DFT results

Q: What does r2SCAN meta-GGA give for SrFe₂OSe₂ [Pmmn, orthorhombic]?
A: The density is 5.03 g/cm³, the energy above competing phases is 32 meV/atom and the cohesive energy is 4.55 eV/atom.

Task: estimate the r2SCAN meta-GGA result for Tl₂AgScF₆ [P-4m2, tetragonal].
Answer: density 6.21 g/cm³ and energy above competing phases 27 meV/atom

Q: What does r2SCAN meta-GGA give for AgZnVO₄ [I-4, tetragonal]?
A: The density is 4.55 g/cm³, the energy above competing phases is 28 meV/atom and the cohesive energy is 4.70 eV/atom.

Task: estimate the r2SCAN meta-GGA result for CaGdAgF₆ [P-6, hexagonal].
Answer: density 6.01 g/cm³, energy above competing phases -7 meV/atom and cohesive energy 5.23 eV/atom